| Formula | Symmetry | Method | Result |
|---|---|---|---|
| ReOF4 | C2/c, monoclinic | BEEF-vdW | unit cell volume (Z = 16) 1510 Å³ |
| NaMgN | P4/nmm, tetragonal | optB86b-vdW | unit cell volume 82.62 Å³; number of atoms in the cell 6 |